crystal  space group  case  functional  result
ordered InSe$_{0.5}$S$_{0.5}$  P3m1  CB electrons  HSE06 with spin–orbit coupling  Seebeck coefficient α for a doping density of 1e+18/cm³ at 600 K -398 μV/K; Seebeck coefficient α for a doping density of 1e+19/cm³ at 600 K -214 μV/K; Seebeck coefficient α for a doping density of 1e+20/cm³ at 600 K -120 μV/K
Ni2VPO7  Cm  spins parallel  ωB97X  maximum spin magnetic moment on a single atom 1.741 μ_B
BeK$_3$F$_5$  I4/mcm  -  r²SCAN shifted to the HSE06 gap  long-wavelength refractive index 1.40; high-frequency dielectric constant 1.95; RI at 589 nm 1.40; zero-frequency electronic birefringence Δn(0) 0.001; birefringence Δn at 589 nm 0.001; Abbe no. 120
Pd$_2$MgY$_2$  P4/mbm  -  DFT-r2SCAN  reflectivity (450 nm) 47 %; reflectivity (550 nm) 54 %; reflectivity (633 nm) 56 %; reflectivity (650 nm) 58 %
YCo3Ga2  P6/mmm  -  DFT-r2SCAN  average Y Bader charge 1.67 e; average Co Bader charge -0.45 e; average Ga Bader charge -0.16 e
Th$_2$CH  P3m1  -  DFT-r2SCAN  EFG V$_{zz}$ (C) -0.26 ×10²¹ V/m²; η$_Q$(C) 0.00; EFG V$_{zz}$ (H) 0.01 ×10²¹ V/m²
Ca3FeN3  P63/m  neutral Ca interstitial, 28-atom cell  r²SCAN+rVV10  DOS within ~0.4 eV of E$_F$ 0.131 states/eV per atom; total magnetization of the cell 0.001 μ_B; maximum spin magnetic moment on a single atom 2.954 μ_B
L12 Rh$_3$Ti  -  +3% axial strain in the [001] direction  PET-OMAD-S (machine-learned potential)  strain energy 8.992 meV/atom; uniaxial stress σ (positive in tension) 7.014 GPa